r2SCAN predicts that Sr2AgCuF8 in P-1 has an elastic tensor component C24 of -13.6 GPa, an elastic tensor component C25 of 5.2 GPa, an elastic tensor component C26 of -11.6 GPa, an elastic tensor component C34 of -6.5 GPa, an elastic tensor component C35 of 2.2 GPa and an elastic tensor component C36 of -5.0 GPa.
r2SCAN gives Fe3Zn2 in P-1 an elastic tensor component C45 of -12.8 GPa, an elastic tensor component C46 of -11.3 GPa and an elastic tensor component C56 of 11.3 GPa.
r2SCAN predicts that ScAu4Al3 in R-3m has an elastic tensor component C11 of 203 GPa, an elastic tensor component C12 of 117 GPa, an elastic tensor component C13 of 99.0 GPa, an elastic tensor component C33 of 112 GPa, an elastic tensor component C44 of 16.2 GPa and an elastic tensor component C14 of -18.9 GPa.
r2SCAN gives silver aluminium sulfide in Pna21 an elastic tensor component C11 of 91.8 GPa, an elastic tensor component C12 of 55.8 GPa, an elastic tensor component C13 of 50.6 GPa, an elastic tensor component C22 of 96.1 GPa, an elastic tensor component C23 of 53.6 GPa and an elastic tensor component C33 of 119 GPa.
r²SCAN+rVV10 gives RbInS2 in C2/c an elastic tensor component C44 of 7.7 GPa, an elastic tensor component C55 of 7.7 GPa, an elastic tensor component C66 of 22.7 GPa, an elastic tensor component C15 of 0.1 GPa, an elastic tensor component C25 of 0.1 GPa and an elastic tensor component C35 of -0.1 GPa.
r2SCAN gives Ca2Pt2InGe3 in Cm an elastic tensor component C44 of 65.1 GPa, an elastic tensor component C55 of 29.3 GPa, an elastic tensor component C66 of 35.4 GPa, an elastic tensor component C15 of -2.3 GPa, an elastic tensor component C25 of 2.7 GPa and an elastic tensor component C35 of 0.0 GPa.
r²SCAN+rVV10 predicts that rubidium copper trichloride in C2/c has an elastic tensor component C44 of 3.6 GPa, an elastic tensor component C55 of 7.2 GPa, an elastic tensor component C66 of 11.8 GPa, an elastic tensor component C15 of -1.4 GPa, an elastic tensor component C25 of 1.0 GPa and an elastic tensor component C35 of 6.1 GPa.
r²SCAN+U predicts that DyMn2O5 in Pbam has an elastic tensor component C44 of 102 GPa, an elastic tensor component C55 of 87.9 GPa and an elastic tensor component C66 of 82.3 GPa.